First-principles data

- Sn<sub>2</sub>(SO<sub>4</sub>)<sub>3</sub> (R-3): r2SCAN+rVV10 specific heat at constant volume at 298 K 0.522 kJ/(kg K)
- Ge<sub>4</sub>SiS<sub>6</sub>(100) surface (Cc), outermost layer S, subsurface Ge, from the bulk band edges: r2SCAN+rVV10 surface electron affinity χ 3.99 eV